Computed values

With r2SCAN, we obtain for NaYbSiO4 in Pnma, #62 (at 600 K) a lattice thermal conductivity within one 100 nm grain (a) of 1.9 W/(m K), a lattice thermal conductivity within one 100 nm grain (b) of 2.6 W/(m K) and a lattice thermal conductivity within one 100 nm grain (c) of 2.1 W/(m K).
With r2SCAN, we obtain for AgHfSi2O7 in C2 (at 300 K) a lattice thermal conductivity within one 100 nm grain (a) of 1.9 W/(m K), a lattice thermal conductivity within one 100 nm grain (b) of 1.7 W/(m K) and a lattice thermal conductivity within one 100 nm grain (c) of 2.1 W/(m K).
With r2SCAN, we obtain for SrMgP2O7 in P2_1/c, #14 (at 600 K) a lattice thermal conductivity within one 100 nm grain (a) of 1.4 W/(m K), a lattice thermal conductivity within one 100 nm grain (b) of 1.5 W/(m K) and a lattice thermal conductivity within one 100 nm grain (c) of 1.3 W/(m K).
With r2SCAN, we obtain for Rb2LiLa(BO3)2 in P2_1/c, #14 (at 300 K) a lattice thermal conductivity within one 100 nm grain (a) of 0.80 W/(m K), a lattice thermal conductivity within one 100 nm grain (b) of 0.84 W/(m K) and a lattice thermal conductivity within one 100 nm grain (c) of 0.97 W/(m K).
Calculations on CaPdPt2O6 in Cmmm (at 300 K) with r2SCAN yield a lattice thermal conductivity within one 100 nm grain (a) of 16 W/(m K), a lattice thermal conductivity within one 100 nm grain (b) of 12 W/(m K) and a lattice thermal conductivity within one 100 nm grain (c) of 27 W/(m K).
Calculations on Mg2CdZnO4 in I-42m (at 300 K) with r2SCAN yield a lattice thermal conductivity within one 100 nm grain (a) of 14 W/(m K), a lattice thermal conductivity within one 100 nm grain (b) of 14 W/(m K) and a lattice thermal conductivity within one 100 nm grain (c) of 6.7 W/(m K).
With r2SCAN+U, we obtain for YCrTiO5 in Pbam, #55 (at 300 K) a lattice thermal conductivity within one 100 nm grain (a) of 2.9 W/(m K), a lattice thermal conductivity within one 100 nm grain (b) of 4.8 W/(m K) and a lattice thermal conductivity within one 100 nm grain (c) of 3.9 W/(m K).
Calculations on FeGa2S4 in I-42m, #121 (at 600 K) with r2SCAN yield a lattice thermal conductivity within one 100 nm grain (a) of 4.7 W/(m K), a lattice thermal conductivity within one 100 nm grain (b) of 4.7 W/(m K) and a lattice thermal conductivity within one 100 nm grain (c) of 3.4 W/(m K).
Calculations on BaSrMgS3 in Pnma, #62 (at 600 K) with r2SCAN+rVV10 yield a lattice thermal conductivity within one 100 nm grain (a) of 0.90 W/(m K), a lattice thermal conductivity within one 100 nm grain (b) of 1.4 W/(m K) and a lattice thermal conductivity within one 100 nm grain (c) of 0.78 W/(m K).
With r2SCAN+rVV10, we obtain for CmHCl2 in R3m, #160 (at 300 K) a lattice thermal conductivity within one 100 nm grain (a) of 8.0 W/(m K), a lattice thermal conductivity within one 100 nm grain (b) of 8.0 W/(m K) and a lattice thermal conductivity within one 100 nm grain (c) of 0.62 W/(m K).
With r2SCAN+rVV10, we obtain for Bi2Se3 in P-3m1 (at 300 K) a lattice thermal conductivity within one 100 nm grain (a) of 2.0 W/(m K), a lattice thermal conductivity within one 100 nm grain (b) of 2.0 W/(m K) and a lattice thermal conductivity within one 100 nm grain (c) of 0.37 W/(m K).
Calculations on marcasite-type RuP2 in Pnnm (at 300 K) with r2SCAN yield a lattice thermal conductivity within one 100 nm grain (a) of 19 W/(m K), a lattice thermal conductivity within one 100 nm grain (b) of 21 W/(m K) and a lattice thermal conductivity within one 100 nm grain (c) of 23 W/(m K).
With r2SCAN+U, we obtain for Co2(TeO3)F2 in Pnma, #62 (at 600 K) a lattice thermal conductivity within one 100 nm grain (a) of 1.7 W/(m K), a lattice thermal conductivity within one 100 nm grain (b) of 2.7 W/(m K) and a lattice thermal conductivity within one 100 nm grain (c) of 1.6 W/(m K).
Calculations on modified spinel Mg2SiO4 (at 300 K) with r2SCAN yield a lattice thermal conductivity within one 100 nm grain (a) of 14 W/(m K), a lattice thermal conductivity within one 100 nm grain (b) of 11 W/(m K) and a lattice thermal conductivity within one 100 nm grain (c) of 9.5 W/(m K).
Calculations on Zn2GaSbO6 in R3, #146 (at 600 K) with r2SCAN yield a lattice thermal conductivity within one 100 nm grain (a) of 2.8 W/(m K), a lattice thermal conductivity within one 100 nm grain (b) of 2.8 W/(m K) and a lattice thermal conductivity within one 100 nm grain (c) of 2.7 W/(m K).
Calculations on La2ScSbO7 in Imma, #74 (at 300 K) with r2SCAN yield a lattice thermal conductivity within one 100 nm grain (a) of 2.4 W/(m K), a lattice thermal conductivity within one 100 nm grain (b) of 2.9 W/(m K) and a lattice thermal conductivity within one 100 nm grain (c) of 2.4 W/(m K).
With r2SCAN, we obtain for CsGa3(SeO3)2F6 in P63mc (at 300 K) a lattice thermal conductivity within one 100 nm grain (a) of 2.3 W/(m K), a lattice thermal conductivity within one 100 nm grain (b) of 2.3 W/(m K) and a lattice thermal conductivity within one 100 nm grain (c) of 0.83 W/(m K).
Calculations on BaErCuSe3 in Cmcm, #63 (at 600 K) with r2SCAN+rVV10 yield a lattice thermal conductivity within one 100 nm grain (a) of 1.5 W/(m K), a lattice thermal conductivity within one 100 nm grain (b) of 0.64 W/(m K) and a lattice thermal conductivity within one 100 nm grain (c) of 0.83 W/(m K).
With r2SCAN+U, we obtain for ZnCoSnO4 in Imma, #74 (at 300 K) a lattice thermal conductivity within one 100 nm grain (a) of 7.4 W/(m K), a lattice thermal conductivity within one 100 nm grain (b) of 11 W/(m K) and a lattice thermal conductivity within one 100 nm grain (c) of 7.8 W/(m K).
With r2SCAN+rVV10, we obtain for VSe3 in P2_1/m, #11 (at 600 K) a lattice thermal conductivity within one 100 nm grain (a) of 0.36 W/(m K), a lattice thermal conductivity within one 100 nm grain (b) of 3.3 W/(m K) and a lattice thermal conductivity within one 100 nm grain (c) of 0.41 W/(m K).
Calculations on ZnCN2 in R-3m, #166 (at 300 K) with r2SCAN yield a lattice thermal conductivity within one 100 nm grain (a) of 3.2 W/(m K), a lattice thermal conductivity within one 100 nm grain (b) of 3.2 W/(m K) and a lattice thermal conductivity within one 100 nm grain (c) of 5.2 W/(m K).
Calculations on SrAg2SnSe2S2 in C2, #5 (at 300 K) with r2SCAN+rVV10 yield a lattice thermal conductivity within one 100 nm grain (a) of 0.41 W/(m K), a lattice thermal conductivity within one 100 nm grain (b) of 0.56 W/(m K) and a lattice thermal conductivity within one 100 nm grain (c) of 0.41 W/(m K).
With r2SCAN+rVV10, we obtain for Y3In3HfSe8 in R-3m, #166 (at 300 K) a lattice thermal conductivity within one 100 nm grain (a) of 0.84 W/(m K), a lattice thermal conductivity within one 100 nm grain (b) of 0.84 W/(m K) and a lattice thermal conductivity within one 100 nm grain (c) of 0.41 W/(m K).
Calculations on La2MoSiO8 in P2_1/c, #14 (at 300 K) with r2SCAN yield a lattice thermal conductivity within one 100 nm grain (a) of 1.4 W/(m K), a lattice thermal conductivity within one 100 nm grain (b) of 1.4 W/(m K) and a lattice thermal conductivity within one 100 nm grain (c) of 1.7 W/(m K).